Computed values

r2SCAN meta-GGA gives Zr$_2$Co$_2$Al in P4/mbm a shortest Co–Co distance of 2.37 angstrom, a shortest Zr–Co bond length of 2.60 angstrom and a shortest Co–Al bond length of 2.81 angstrom.